Compound & Symmetry & Functional & Result \\
\hline
Mn₂NiRh₉ & P4/mmm & r2SCAN & number of electrons in occupied 3d states per Mn atom 5.5; mean energy of the filled manganese 3d states measured from the Fermi level -2.80 eV; number of electrons in occupied 3d states per Ni atom 8.7; mean energy of the filled nickel 3d states measured from the Fermi level -2.30 eV; number of electrons in occupied 4d states per Rh atom 8.2; mean energy of the filled rhodium 4d states measured from the Fermi level -2.87 eV \\
Hf₂ON₂ & P1 & r2SCAN & number of electrons in occupied 5d states per Hf atom 1.9; mean energy of the filled hafnium 5d states measured from the valence band edge -3.37 eV; number of electrons in occupied 2p states per O atom 5.0; mean energy of the filled oxygen 2p states measured from the valence band edge -4.15 eV; number of electrons in occupied 2p states per N atom 4.2; mean energy of the filled nitrogen 2p states measured from the valence band edge -2.21 eV \\
Cd(IO₃)F & P2₁2₁2₁ & r2SCAN & number of electrons in occupied 2p states per F atom 5.7; mean energy of the filled fluorine 2p states measured from the valence band edge -2.46 eV \\
LiAgS & Cmme & r2SCAN & number of electrons in occupied 4d states per Ag atom 9.8; mean energy of the filled silver 4d states measured from the valence band edge -3.70 eV; number of electrons in occupied 3p states per S atom 5.2; mean energy of the filled sulfur 3p states measured from the valence band edge -2.54 eV \\